First-principles data

| Crystal | Space group | Case | Method | Remark | Formation energy [eV per atom] |
|---|---|---|---|---|---|
| Pt₅AgSi | P4/mmm, tetragonal | - | r2SCAN | - | -0.32 |
| Sr2CuO2F | R-3m | - | r2SCAN+rVV10 | - | -2.65 |
| D023 MnPd₃ | - | - | HSE06 | not the ground state; doubtful: it includes the strain energy of another functional's geometry | -0.50 |
| NdBiO₄ | P2/c, monoclinic | - | r2SCAN | - | -2.14 |
| Pb₃Sn₂Se₅ | R3̄m, rhombohedral | - | r2SCAN | - | -0.57 |
| La2Zn3Ge4 | Cmce | - | r2SCAN | - | -0.49 |
| Mg₂CdZnTe₄ | Cm, monoclinic | - | HSE06 | - | -0.81 |
| Mg₂Zn₄S₅Te | Cm, monoclinic | - | r2SCAN | - | -1.07 |
| C₅H₈CuO₅ | P2₁/c, monoclinic | - | r2SCAN+rVV10 | - | -0.65 |
| Cr₄Sn | I4/m, tetragonal | - | r2SCAN | doubtful: the reference from which the result counts may be unsound | 0.42 |
| Na₂LaYTe₄ | P2/m, monoclinic | - | r2SCAN+rVV10 | - | -1.60 |
| Mn₀.₅Mg₀.₅V₂O₄ | I4₁/a, tetragonal | chemically disordered alloy | r2SCAN+U | - | -2.56 |
| CuZnP₂O₇ | P2₁/c, monoclinic | - | r2SCAN | - | -2.00 |
| Rh2CuAl3 | Cmmm | - | HSE06 | - | -0.95 |
| LiAuO2 | I4122 | - | r2SCAN | - | -1.00 |
| La₅O₂NS₄ | P2₁/m, monoclinic | - | HSE06+D3 | - | -2.64 |
| K₂Be₂PAs | P6̄m2, hexagonal | - | N12 | - | -0.26 |
| PbMgSSe | Cm, monoclinic | - | MACE-MPA-0 (machine-learned potential) | - | -0.87 |
| luzonite-type In₀.₂₅Ga₀.₇₅N | - | - | HSE06 | - | -0.35 |
| LaNi₂Si₂ | P4/nmm, tetragonal | - | r2SCAN | - | -0.78 |
| NbMo₃C₂N₂ | P3̄m1, trigonal | - | MACE-MPA-0 (machine-learned potential) | - | -0.20 |
| CaCu2As2 | P-3m1 | - | HSE06 | doubtful: it includes the strain energy of another functional's geometry | -0.44 |
| ScIr2In | Fm-3m | - | HSE06 | doubtful: it includes the strain energy of another functional's geometry | -0.86 |
| Ra2VCl6 | P21/c | - | r2SCAN+U+rVV10 | - | -2.47 |